First-principles data

crystal & space group & theory & remark & total spin moment [μB per formula unit] \\
\hline
RhZnP & Pnma & r²SCAN & - & 0.00 \\
Fe5PtPdNi & Amm2 & GGA-PBEsol & another spin order may be lower & 14.59 \\
Rb₂AgInCl₆ double perovskite & - & HSEsol & - & 0.00 \\
SiO₂ & Ia3̄d, no. 230 & r²SCAN & - & 0.00 \\